Simulation summary

Crystal, Space group, Theory, Phonon entropy Sph(50 K) [J/(mol K)], Phonon entropy Sph(100 K) [J/(mol K)], Phonon entropy Sph(200 K) [J/(mol K)], Phonon entropy Sph(298 K) [J/(mol K)], Phonon entropy Sph(600 K) [J/(mol K)], Phonon entropy Sph(1000 K) [J/(mol K)], observed
Zr5Pb3O, P63/mcm, DFT (r2SCAN), 40.5, 122.4, 248.4, 332.1, 485.1, 598.5, -
monoclinic HoMoO4F, No. 14, DFT (r2SCAN), 11.9, 42.7, 103.6, 152.6, 256.2, 340.2, -
jeppeite (K2Ti6O13), -, DFT (r2SCAN), 19, 84, 244, 386, 697, 951, -
tetragonal Pd21Ge8, No. 88, DFT (r2SCAN), 145, 418, 832, 1102, 1598, 1963, -
tetragonal MnC4N6, No. 136, DFT (r2SCAN), 29, 79, 163, 228, 365, 484, -
Y2Be2FeSi2O10, P21/c, r²SCAN+U, 8, 44, 146, 241, 473, 672, -
BaLaSi4N7, P63mc, DFT (r2SCAN), 14, 52, 131, 205, 380, 532, -
BaAg2Ge2, I4/mmm, DFT (r2SCAN), 38.0, 96.5, 174.0, 222.0, 308.0, 371.5, -
triclinic AgCo2F6, No. 2, r²SCAN+U, 19.8, 68.4, 164.7, 238.5, 385.2, 497.7, -
trigonal Cu2AlCrO4, No. 164, r²SCAN+U, 9.6, 34.4, 89.6, 140.0, 256.0, 352.8, -
orthorhombic Sc4BiS2, No. 63, DFT (r2SCAN), 21.0, 67.2, 150.5, 211.4, 327.6, 415.1, -
CuTa2O6, P-1, DFT (r2SCAN), 13.5, 46.8, 117.9, 178.2, 309.6, 418.5, -
trigonal CoPt2O6, No. 162, r²SCAN+U, 9.0, 36.9, 99.9, 158.4, 290.7, 399.6, -
tetragonal Ba4In2Te2Se5, No. 127, r²SCAN+rVV10, 110, 265, 465, 589, 812, 978, -
orthorhombic Ca2MgSb2, No. 36, r²SCAN+rVV10, 25.5, 71.0, 141.0, 187.5, 272.0, 335.5, -
Ni2Ge, Pnma, DFT (r2SCAN), 7.5, 28.5, 66.9, 93.6, 144.0, 181.8, -
La2NiAlO6, C2/m, r²SCAN+U, 12, 47, 129, 199, 352, 474, -
tetragonal Cu4HfSe4, No. 121, DFT (r2SCAN), 47.7, 135.0, 264.6, 348.3, 502.2, 615.6, -
monoclinic RbBe2F5, No. 5, DFT (r2SCAN), 25.6, 66.4, 134.4, 188.0, 303.2, 398.4, -
BaSrLaWO6, P-1, r²SCAN+U, 30, 88, 191, 270, 428, 552, -
rhombohedral Cu2Cr3GeS8, No. 166, DFT (r2SCAN), 21, 88, 239, 356, 585, 760, -
triclinic V4O7F5, No. 1, r²SCAN+U, 16, 67, 192, 301, 534, 726, -
orthorhombic AgCuVO4, No. 62, DFT (r2SCAN), 18.2, 53.9, 118.3, 168.7, 274.4, 359.1, -
CdSiP2, I-42d, DFT (r2SCAN), 12.0, 33.6, 74.0, 105.2, 169.2, 218.8, standard entropy = 122.2 J/(mol K)
FeC2O4·2H2O, C2/c, r²SCAN+U+rVV10, 14, 47, 117, 177, 318, 447, -
Ca3VN3, Cmcm, DFT (r2SCAN), 5.6, 31.5, 93.8, 145.6, 253.4, 338.8, -
monoclinic NaNbO2F2, No. 14, DFT (r2SCAN), 10.8, 37.2, 93.0, 137.4, 229.8, 303.0, -
C15 HfZn2, No. 227, DFT (r2SCAN), 10.8, 38.7, 81.6, 109.8, 160.8, 198.9, -
orthorhombic GaVO4, No. 63, DFT (r2SCAN), 4.2, 19.8, 61.8, 100.2, 186.0, 257.4, -
orthorhombic Ba2Sn, No. 62, DFT (r2SCAN), 40.5, 83.1, 132.3, 161.7, 213.6, 252.0, standard entropy = 126.8 J/(mol K) (298 K)
orthorhombic NaSn2Cl5, No. 58, r²SCAN+rVV10, 55.2, 136.0, 252.0, 327.2, 463.2, 564.8, -
weberite-type Ag2ZnFeF7, -, r²SCAN+U, 46, 120, 245, 337, 515, 652, -